{"formula": "wurtzite cadmium(II) selenide", "sg": "#186", "xc": "PET-OMAD-S (machine-learned potential)", "unit cell volume (Z = 2) [Å³]": 112.6}
{"formula": "Fe9Ti2W", "sg": "#160", "xc": "GGA-PBE", "unit cell volume (hexagonal axes) [Å³]": 445.7, "number of formula units Z": 3}
{"formula": "Al3InMg2O8", "sg": "#8", "xc": "MACE-MPA-0 (machine-learned potential)", "volume of the conventional unit cell (28 atoms) [Å³]": 300.9}
{"formula": "Ir2NbTa5", "sg": "#115", "xc": "r²SCAN", "volume of the conventional unit cell (8 atoms) [Å³]": 135.9}
{"formula": "Ta5W3", "sg": "#229", "xc": "EAM (force field)", "cell volume V (Z = 2) [Å³]": 272.8}
{"formula": "GeSiSnSr2", "sg": "#6", "xc": "BEEF-vdW", "cell volume (5 atoms) [Å³]": 142.6}
{"formula": "Al3NSb2", "sg": "#119", "xc": "PET-OMAD-S (machine-learned potential)", "unit cell volume (Z = 2) [Å³]": 250.6}
{"formula": "Br2La2Sn", "sg": "#166", "xc": "r2SCAN+D3(BJ)", "unit cell volume (hexagonal axes, 15 atoms) [Å³]": 537.9}
{"formula": "Ba3FeO5", "sg": "#62", "xc": "r2SCAN+U", "unit cell volume [Å³]": 632.2, "number of formula units Z": 4, "volume per atom [Å³]": 17.56}
{"formula": "MoO2Cl2", "sg": "Cmc21", "xc": "r²SCAN", "volume of the unit cell (20 atoms) [Å³]": 436.4, "volume per atom [Å³]": 21.82}
{"formula": "K2TlAgH4", "sg": "Imm2", "xc": "HSE", "volume of the unit cell (16 atoms) [Å³]": 301.2, "volume per atom [Å³]": 18.82}
{"formula": "AgCaScTe3", "sg": "#63", "xc": "GGA-PBEsol", "unit cell volume (Z = 4) [Å³]": 636.4, "volume per atom [Å³]": 26.51}